Simulation summary

monoclinic MgFe₃B₈O₁₆ (C2, #5), element: Fe by r²SCAN+U+V (U and V by linear response) -> largest atomic magnetic moment from r²SCAN+U+V 3.51 μB
rhombohedral Rb₅Fe₂O₃Br₅ (R3̄m, #166), element: Fe by r²SCAN+U+V (U and V by linear response) -> largest atomic magnetic moment from r²SCAN+U+V 3.60 μB
tetragonal iron(II) aluminate (I4₁/amd, #141), element: Fe by r²SCAN+U+V (U and V by linear response) -> largest atomic magnetic moment from r²SCAN+U+V 3.37 μB
trigonal MnNbI₆ (P312, #149), element: Nb by r²SCAN+U+V (U and V by linear response) -> largest atomic magnetic moment from r²SCAN+U+V 4.68 μB